Calculated properties

At the r2SCAN meta-GGA level, La6Ag2CN in P21/c shows a carbon electric field gradient (V<sub>zz</sub>) of -0.44 ×10²¹ V/m², an asymmetry parameter of the electric field gradient at C of 0.82, a nitrogen electric field gradient (V<sub>zz</sub>) of -0.86 ×10²¹ V/m², an asymmetry parameter of the electric field gradient at N of 0.10, a magnitude of e²qQ/h at the N site of 0.426 MHz and a highest ν<sub>NQR</sub>(N) of 0.330 MHz.

According to r2SCAN meta-GGA, Ca<sub>2</sub>YGa<sub>6</sub> in P6/mmm, hexagonal has a calcium electric field gradient (V<sub>zz</sub>) of 0.35 ×10²¹ V/m², an asymmetry parameter of the electric field gradient at Ca of 0.00, a magnitude of e²qQ/h at the Ca site of 0.341 MHz, a highest ν<sub>NQR</sub>(Ca) of 0.073 MHz, an yttrium electric field gradient (V<sub>zz</sub>) of 0.91 ×10²¹ V/m² and an asymmetry parameter of the electric field gradient at Y of 0.00.

According to r2SCAN meta-GGA, BaCu8Zn4 in I4/mmm has a barium electric field gradient (V<sub>zz</sub>) of 5.84 ×10²¹ V/m², an asymmetry parameter of the electric field gradient at Ba of 0.00, a magnitude of e²qQ/h at the Ba site of 33.4 MHz, a highest ν<sub>NQR</sub>(Ba) of 16.7 MHz, a zinc electric field gradient (V<sub>zz</sub>) of 3.92 ×10²¹ V/m² and an asymmetry parameter of the electric field gradient at Zn of 0.49.

According to r2SCAN+rVV10, C<sub>9</sub>H<sub>8</sub>O in P2<sub>1</sub>/c, monoclinic has an oxygen electric field gradient (V<sub>zz</sub>) of -17.9 ×10²¹ V/m², an asymmetry parameter of the electric field gradient at O of 0.29, a magnitude of e²qQ/h at the O site of 11.1 MHz and a highest ν<sub>NQR</sub>(O) of 3.26 MHz.

According to r2SCAN meta-GGA, BiSnIrO<sub>6</sub> in P-31c, trigonal has an oxygen electric field gradient (V<sub>zz</sub>) of -8.03 ×10²¹ V/m², an asymmetry parameter of the electric field gradient at O of 0.57, a magnitude of e²qQ/h at the O site of 4.97 MHz and a highest ν<sub>NQR</sub>(O) of 1.41 MHz.

At the r2SCAN+rVV10 level, Fe<sub>2</sub>TaS<sub>3</sub> in P2<sub>1</sub>/m, monoclinic shows a tantalum electric field gradient (V<sub>zz</sub>) of -15.2 ×10²¹ V/m², an asymmetry parameter of the electric field gradient at Ta of 0.65, a magnitude of e²qQ/h at the Ta site of 1163 MHz and a highest ν<sub>NQR</sub>(Ta) of 238 MHz.

At the r2SCAN meta-GGA level, V<sub>4</sub>C<sub>2</sub>SbAs in P-6m2, hexagonal shows an arsenic electric field gradient (V<sub>zz</sub>) of -9.84 ×10²¹ V/m², an asymmetry parameter of the electric field gradient at As of 0.00, a magnitude of e²qQ/h at the As site of 74.0 MHz and a highest ν<sub>NQR</sub>(As) of 37.0 MHz.

At the r2SCAN meta-GGA level, Ni<sub>6</sub>RhCu in Fmmm, orthorhombic shows a rhodium electric field gradient (V<sub>zz</sub>) of 1.91 ×10²¹ V/m², an asymmetry parameter of the electric field gradient at Rh of 0.87, a copper electric field gradient (V<sub>zz</sub>) of 0.97 ×10²¹ V/m², an asymmetry parameter of the electric field gradient at Cu of 0.65, a magnitude of e²qQ/h at the Cu site of 5.14 MHz and a highest ν<sub>NQR</sub>(Cu) of 2.75 MHz.

At the r2SCAN meta-GGA level, MnRu2 in C2/m shows a manganese electric field gradient (V<sub>zz</sub>) of 1.55 ×10²¹ V/m², an asymmetry parameter of the electric field gradient at Mn of 0.89, a magnitude of e²qQ/h at the Mn site of 12.4 MHz and a highest ν<sub>NQR</sub>(Mn) of 3.33 MHz.

At the r2SCAN+rVV10 level, C<sub>22</sub>H<sub>24</sub>N<sub>2</sub>O<sub>18</sub> in P-1, triclinic shows a nitrogen electric field gradient (V<sub>zz</sub>) of 2.87 ×10²¹ V/m², an asymmetry parameter of the electric field gradient at N of 0.26, a magnitude of e²qQ/h at the N site of 1.42 MHz and a highest ν<sub>NQR</sub>(N) of 1.16 MHz.

According to r2SCAN+rVV10, Sr3Te2Se in Immm has a tellurium electric field gradient (V<sub>zz</sub>) of 1.66 ×10²¹ V/m², an asymmetry parameter of the electric field gradient at Te of 0.29, a selenium electric field gradient (V<sub>zz</sub>) of -2.09 ×10²¹ V/m² and an asymmetry parameter of the electric field gradient at Se of 0.53.

According to r2SCAN+U, Np<sub>2</sub>O<sub>4</sub>F in C2/m, monoclinic has a fluorine electric field gradient (V<sub>zz</sub>) of 8.63 ×10²¹ V/m² and an asymmetry parameter of the electric field gradient at F of 0.18.

At the r2SCAN meta-GGA level, TlPaOS<sub>2</sub> in P4/mmm, tetragonal shows a thallium electric field gradient (V<sub>zz</sub>) of -0.61 ×10²¹ V/m², an asymmetry parameter of the electric field gradient at Tl of 0.00, a protactinium electric field gradient (V<sub>zz</sub>) of -42.5 ×10²¹ V/m², an asymmetry parameter of the electric field gradient at Pa of 0.00, an oxygen electric field gradient (V<sub>zz</sub>) of 0.72 ×10²¹ V/m² and an asymmetry parameter of the electric field gradient at O of 0.00.

According to r2SCAN+rVV10, C<sub>13</sub>H<sub>15</sub>ClN<sub>2</sub>O in P2<sub>1</sub>, monoclinic has an oxygen electric field gradient (V<sub>zz</sub>) of 16.0 ×10²¹ V/m², an asymmetry parameter of the electric field gradient at O of 0.85, a magnitude of e²qQ/h at the O site of 9.91 MHz, a highest ν<sub>NQR</sub>(O) of 2.68 MHz, a chlorine electric field gradient (V<sub>zz</sub>) of 34.8 ×10²¹ V/m² and an asymmetry parameter of the electric field gradient at Cl of 0.09.

According to r2SCAN meta-GGA, RbAgSeO<sub>4</sub> in P6<sub>3</sub>, hexagonal has a selenium electric field gradient (V<sub>zz</sub>) of -1.02 ×10²¹ V/m² and an asymmetry parameter of the electric field gradient at Se of 0.00.

At the r2SCAN+rVV10 level, ZnSb<sub>2</sub>F<sub>12</sub> in P-1, triclinic shows a zinc electric field gradient (V<sub>zz</sub>) of -1.04 ×10²¹ V/m², an asymmetry parameter of the electric field gradient at Zn of 0.72, a magnitude of e²qQ/h at the Zn site of 3.05 MHz, a highest ν<sub>NQR</sub>(Zn) of 0.846 MHz, an antimony electric field gradient (V<sub>zz</sub>) of 5.23 ×10²¹ V/m² and an asymmetry parameter of the electric field gradient at Sb of 0.21.

At the r2SCAN meta-GGA level, CaAl in Cmcm shows a calcium electric field gradient (V<sub>zz</sub>) of -1.53 ×10²¹ V/m², an asymmetry parameter of the electric field gradient at Ca of 0.31, a magnitude of e²qQ/h at the Ca site of 1.51 MHz and a highest ν<sub>NQR</sub>(Ca) of 0.319 MHz.

At the r2SCAN+rVV10 level, CoPt<sub>3</sub>O<sub>8</sub> in R-3m, rhombohedral shows a cobalt electric field gradient (V<sub>zz</sub>) of 8.08 ×10²¹ V/m², an asymmetry parameter of the electric field gradient at Co of 0.00, a magnitude of e²qQ/h at the Co site of 82.1 MHz and a highest ν<sub>NQR</sub>(Co) of 17.6 MHz.

At the r2SCAN+rVV10 level, FrNa2BS3 in Pmmn shows a francium electric field gradient (V<sub>zz</sub>) of -23.3 ×10²¹ V/m², an asymmetry parameter of the electric field gradient at Fr of 0.31, a sodium electric field gradient (V<sub>zz</sub>) of 0.67 ×10²¹ V/m², an asymmetry parameter of the electric field gradient at Na of 0.04, a magnitude of e²qQ/h at the Na site of 1.69 MHz and a highest ν<sub>NQR</sub>(Na) of 0.847 MHz.

According to r2SCAN+rVV10, C<sub>16</sub>H<sub>16</sub>N<sub>4</sub>O in P-1, triclinic has an oxygen electric field gradient (V<sub>zz</sub>) of -12.1 ×10²¹ V/m², an asymmetry parameter of the electric field gradient at O of 0.98, a magnitude of e²qQ/h at the O site of 7.50 MHz and a highest ν<sub>NQR</sub>(O) of 1.99 MHz.

According to r2SCAN+rVV10, RbLaSiSe<sub>4</sub> in P2<sub>1</sub>, monoclinic has a rubidium electric field gradient (V<sub>zz</sub>) of 2.47 ×10²¹ V/m², an asymmetry parameter of the electric field gradient at Rb of 0.50, a magnitude of e²qQ/h at the Rb site of 7.96 MHz, a highest ν<sub>NQR</sub>(Rb) of 4.14 MHz, a lanthanum electric field gradient (V<sub>zz</sub>) of -6.87 ×10²¹ V/m² and an asymmetry parameter of the electric field gradient at La of 0.63.

At the r2SCAN meta-GGA level, PtCuAl4 in P4/mmm shows an aluminum electric field gradient (V<sub>zz</sub>) of 0.44 ×10²¹ V/m² and an asymmetry parameter of the electric field gradient at Al of 0.65.

According to r2SCAN+U, CuO in I4/m, tetragonal has a copper electric field gradient (V<sub>zz</sub>) of -9.69 ×10²¹ V/m², an asymmetry parameter of the electric field gradient at Cu of 0.16, a magnitude of e²qQ/h at the Cu site of 51.5 MHz, a highest ν<sub>NQR</sub>(Cu) of 25.9 MHz, an oxygen electric field gradient (V<sub>zz</sub>) of 2.36 ×10²¹ V/m² and an asymmetry parameter of the electric field gradient at O of 0.26.

According to r2SCAN+rVV10, Tl4Y3NpS8 in R-3m has an yttrium electric field gradient (V<sub>zz</sub>) of 1.93 ×10²¹ V/m² and an asymmetry parameter of the electric field gradient at Y of 0.15.

According to r2SCAN+rVV10, C<sub>18</sub>H<sub>10</sub>F<sub>4</sub>N<sub>2</sub>O<sub>5</sub>Zn in P-1, triclinic has a zinc electric field gradient (V<sub>zz</sub>) of -2.03 ×10²¹ V/m², an asymmetry parameter of the electric field gradient at Zn of 0.81, a magnitude of e²qQ/h at the Zn site of 5.99 MHz and a highest ν<sub>NQR</sub>(Zn) of 1.63 MHz.

According to r2SCAN meta-GGA, Ti<sub>3</sub>Sn in Pm-3m, cubic has a titanium electric field gradient (V<sub>zz</sub>) of -2.39 ×10²¹ V/m², an asymmetry parameter of the electric field gradient at Ti of 0.00, a magnitude of e²qQ/h at the Ti site of 14.3 MHz, a highest ν<sub>NQR</sub>(Ti) of 3.06 MHz and a tin electric field gradient (V<sub>zz</sub>) of 0.00 ×10²¹ V/m².

According to r2SCAN meta-GGA, Ba<sub>2</sub>Zn<sub>2</sub>ClF<sub>7</sub> in P2<sub>1</sub>/m, monoclinic has a chlorine electric field gradient (V<sub>zz</sub>) of 9.33 ×10²¹ V/m², an asymmetry parameter of the electric field gradient at Cl of 0.18, a magnitude of e²qQ/h at the Cl site of 18.4 MHz and a highest ν<sub>NQR</sub>(Cl) of 9.26 MHz.

At the r2SCAN meta-GGA level, Ba<sub>2</sub>RhTaO<sub>6</sub> in P6<sub>3</sub>/mmc, hexagonal shows a rhodium electric field gradient (V<sub>zz</sub>) of 1.60 ×10²¹ V/m², an asymmetry parameter of the electric field gradient at Rh of 0.00, a tantalum electric field gradient (V<sub>zz</sub>) of 4.27 ×10²¹ V/m², an asymmetry parameter of the electric field gradient at Ta of 0.00, a magnitude of e²qQ/h at the Ta site of 327 MHz and a highest ν<sub>NQR</sub>(Ta) of 70.1 MHz.

At the r2SCAN meta-GGA level, AgAu<sub>4</sub>Bi in F-43m, cubic shows a silver electric field gradient (V<sub>zz</sub>) of 0.00 ×10²¹ V/m² and a bismuth electric field gradient (V<sub>zz</sub>) of 0.00 ×10²¹ V/m².

At the r2SCAN meta-GGA level, MgRhCu<sub>2</sub> in P4/mmm, tetragonal shows a copper electric field gradient (V<sub>zz</sub>) of 5.06 ×10²¹ V/m², an asymmetry parameter of the electric field gradient at Cu of 0.19, a magnitude of e²qQ/h at the Cu site of 26.9 MHz and a highest ν<sub>NQR</sub>(Cu) of 13.5 MHz.

At the r2SCAN meta-GGA level, NiTeSe<sub>3</sub> in C2/m, monoclinic shows a nickel electric field gradient (V<sub>zz</sub>) of 7.18 ×10²¹ V/m², an asymmetry parameter of the electric field gradient at Ni of 0.43, a magnitude of e²qQ/h at the Ni site of 28.1 MHz, a highest ν<sub>NQR</sub>(Ni) of 14.5 MHz, a tellurium electric field gradient (V<sub>zz</sub>) of -39.6 ×10²¹ V/m² and an asymmetry parameter of the electric field gradient at Te of 0.04.

According to r2SCAN meta-GGA, Sc3ZrAl8 in R3m has a zirconium electric field gradient (V<sub>zz</sub>) of 0.11 ×10²¹ V/m², an asymmetry parameter of the electric field gradient at Zr of 0.00, a magnitude of e²qQ/h at the Zr site of 0.459 MHz and a highest ν<sub>NQR</sub>(Zr) of 0.138 MHz.